Computed values

compound & symmetry & case & functional & remark & result & observed \\
\hline
SnP$_{4}$O$_{12}$ & Pbcn, orthorhombic & - & DFT-r2SCAN & - & average atomic basin volume of tin from Bader analysis 9.4 Å3; average atomic basin volume of phosphorus from Bader analysis 2.9 Å3; average atomic basin volume of oxygen from Bader analysis 17.0 Å3 & - \\
AgAl$_{5}$Te$_{8}$ & F$\bar{4}$3m, cubic & - & r2SCAN+rVV10 & - & elastic stiffness constant C$_{11}$ 66.8 GPa; elastic stiffness constant C$_{12}$ 50.6 GPa; elastic stiffness constant C$_{44}$ 34.5 GPa & - \\
Li$_{6}$ZnSi$_{3}$Te$_{2}$Se$_{8}$ & C2, monoclinic & - & r2SCAN+rVV10 & - & cell volume per atom 23.6 Å³ per atom & - \\
Cu$_{2}$AuIn & P4/mmm, tetragonal & - & DFT-r2SCAN & - & elastic-constant Debye temperature T$_{D}$ 238.3 K & - \\
yttrium dititanate & C2/m, monoclinic & n-type conduction & HSE06 + SOC & The electrons are so heavy that they may hop rather than move in bands, which the calculation assumes & thermopower S with 1e+18 carriers/cm³ at 300 K -810 μV/K; thermopower S with 1e+19 carriers/cm³ at 300 K -611 μV/K; thermopower S with 1e+20 carriers/cm³ at 300 K -413 μV/K; thermopower S with 1e+21 carriers/cm³ at 300 K -216 μV/K & - \\
Cd2ZnTe3 & P3m1 & +1% biaxial strain in the (0001) plane & DFT-PBEsol & without LO-TO splitting & highest phonon wavenumber at q = 0 (without LO–TO splitting) 179 cm-1 & - \\
Cu$_{3}$AgZn$_{2}$Si$_{2}$Te$_{8}$ & C2, monoclinic & (010) plane strained biaxially by -0.5% & PET-OMAD-S (machine-learned potential) & - & total energy per atom referenced to zero strain 0.275 meV atom⁻¹; avg. in-plane stress (+ = tension) -0.320 GPa & - \\
Sr$_{2}$ScSbO$_{6}$ & P2$_{1}$/c, monoclinic & temperature: 300 K & DFT-r2SCAN & - & frequency at 50% cumulative lattice thermal conductivity 68 cm-1; frequency at 90% cumulative lattice thermal conductivity 322 cm-1 & - \\
Gd(C$_{2}$O$_{4}$)Cl·3H$_{2}$O & P2$_{1}$/c, monoclinic & - & r2SCAN+rVV10 & - & C 2p electron count per atom (filled states) 1.9; occupied C 2p band centre relative to the VBM -6.26 eV; O 2p electron count per atom (filled states) 4.8; occupied O 2p band centre relative to the VBM -3.48 eV; Cl 3p electron count per atom (filled states) 5.6; occupied Cl 3p band centre relative to the VBM -0.95 eV & - \\
Ba$_{4}$SrIn$_{2}$ & R$\bar{3}$m, rhombohedral & - & DFT-r2SCAN & - & magnetic moment on the strontium atom 0.05 μB; magnetic moment on the indium atom -0.05 μB & - \\
Cs2PaF6 & Cmcm & - & r2SCAN+rVV10 & - & cell volume per atom 19.4 Å³ per atom & - \\
Sr$_{3}$Ni$_{4}$Ge$_{4}$ & Immm, orthorhombic & - & DFT-r2SCAN & - & mean energy for a set of vacant lattice sites 1.32 eV & - \\
Ba$_{4}$Bi$_{2}$O & I4mm, tetragonal & $\mathrm{Gd_{Ba}}$, 4b (0, 0.5, 0.16) & DFT-HSE06 & 4f levels left out & charge-state transition level (+/0) referenced to the VBM 1.07 eV; charge-state transition level (+/0) under the CBM 0.00 eV & - \\
BaSr3Sb2O & I4mm & - & DFT-HSE06 & - & calculated E$_{g}$ 1.38 eV & - \\
WB2 & Pmmn & - & DFT-r2SCAN & - & elastic stiffness constant C$_{44}$ 329 GPa; elastic stiffness constant C$_{55}$ 206 GPa; elastic stiffness constant C$_{66}$ 258 GPa & - \\
C$_{24}$H$_{36}$CoN$_{2}$O$_{8}$ & P1, triclinic & - & r2SCAN+rVV10 & - & average net Bader charge per N atom -1.07 e; average net Bader charge per H atom 0.15 e; average net Bader charge per Co atom 1.35 e; average net Bader charge per C atom 0.23 e; average net Bader charge per O atom -1.24 e & - \\
K$_{4}$HgNp$_{3}$O$_{12}$ & Im$\bar{3}$m, cubic & - & r2SCAN+U & - & average atomic basin volume of potassium from Bader analysis 18.4 Å3; average atomic basin volume of mercury from Bader analysis 17.9 Å3; average atomic basin volume of neptunium from Bader analysis 13.9 Å3; average atomic basin volume of oxygen from Bader analysis 14.9 Å3 & - \\
InGaAlP$_{3}$ & Imm2, orthorhombic & - & MS2 & doubtful: it includes the strain energy of another functional's geometry & formation enthalpy -0.46 eV atom⁻¹ & - \\
KFeSiO$_{4}$ & P6$_{3}$, hexagonal & - & r2SCAN+U & - & shortest Si–O bond length 1.62 angstrom; shortest Fe–O bond length 1.85 angstrom; shortest K–O bond length 2.94 angstrom & - \\
Pd2Ge & Pnma & - & DFT-r2SCAN & - & elastic stiffness constant C$_{11}$ 187 GPa; elastic stiffness constant C$_{12}$ 159 GPa; elastic stiffness constant C$_{13}$ 125 GPa; elastic stiffness constant C$_{22}$ 180 GPa; elastic stiffness constant C$_{23}$ 147 GPa; elastic stiffness constant C$_{33}$ 242 GPa & - \\
bismuth octaborate & P$\bar{1}$, triclinic & - & DFT-r2SCAN & - & Fröhlich polaron coupling constant for holes 5.92; average LO phonon energy 61 meV & - \\
Mg$_{3}$Ag$_{2}$In & P4/mmm, tetragonal & - & DFT-r2SCAN & - & product of resistivity and electron mean free path along the least favourable axis 10.8 ×10⁻¹⁶ Ω m² & - \\
Hf$_{11}$Fe$_{25}$Ge$_{12}$ & P4/mmm, tetragonal & - & DFT-r2SCAN & - & maximum atomic magnetic moment μ$_{max}$ 2.64 μB; volume magnetization μ$_{0M}$ 0.00 T; magnitude of the spin polarisation P at the Fermi energy 0.00 %; energy of the lowest non-ferromagnetic order relative to the ferromagnetic state -19 meV per magnetic atom & - \\
RbGeH3 & P21/m & - & DFT-r2SCAN & - & shortest Ge–H bond length 1.59 angstrom; shortest Rb–H bond length 3.00 angstrom & - \\
manganese disulfide & P2$_{1}$/c, monoclinic & - & DFT-r2SCAN & - & formation enthalpy -0.55 eV atom⁻¹ & MnS2 (hauserite, Pa-3): formation enthalpy = -223.8 kJ/mol (298.15 K) \\
Zn$_{3}$HgV$_{4}$O$_{14}$ & C2, monoclinic & - & DFT-HSE06 & - & calculated E$_{g}$ 3.40 eV & - \\
Sc$_{8}$Ni$_{2}$Ag & C2/m, monoclinic & - & DFT-r2SCAN & - & elastic stiffness constant C$_{11}$ 99.4 GPa; elastic stiffness constant C$_{12}$ 48.4 GPa; elastic stiffness constant C$_{13}$ 57.3 GPa; elastic stiffness constant C$_{22}$ 115 GPa; elastic stiffness constant C$_{23}$ 51.1 GPa; elastic stiffness constant C$_{33}$ 88.5 GPa & - \\
Sc$_{4}$IrCu$_{2}$Ga & R$\bar{3}$m, rhombohedral & - & DFT-r2SCAN & - & Ga 4s electron count per atom (filled states) 1.3; centroid of the occupied Ga 4s PDOS (E$_{F}$ = 0) -6.63 eV; Ga 4p electron count per atom (filled states) 2.9; centroid of the occupied Ga 4p PDOS (E$_{F}$ = 0) -2.30 eV & - \\
NiAs-type TiTe & P63/mmc & at 4.5 GPa & PBEsol+DMFT & - & max. long-lived d moment (PM state) 0.270 μB; largest instantaneous d-shell magnetic moment 1.740 μB; quasiparticle mass enhancement 1.351 & - \\
zinc oxysulfate & Cmcm, orthorhombic & n-type conduction & r2SCAN + SOC & - & peak thermoelectric power factor per relaxation time at 300 K 2.8 ×10¹⁰ W/(m K² s); peak thermoelectric power factor per relaxation time at 600 K 7.8 ×10¹⁰ W/(m K² s); peak thermoelectric power factor per relaxation time at 900 K 14 ×10¹⁰ W/(m K² s) & - \\
Lu2SiO5 & P21/c & self-trapped hole & DFT-r2SCAN & - & trapping energy 0.69 eV; level energy relative to the VBM (E − E$_{VBM}$) 2.18 eV; energy cost of the lattice distortion 1.49 eV & - \\
VHfCN & I-4m2 & on the lattice of TiHfCN & PBEsol+DMFT & - & max. long-lived d moment (PM state) 0.476 μB; largest instantaneous d-shell magnetic moment 1.842 μB; quasiparticle mass enhancement 1.496 & - \\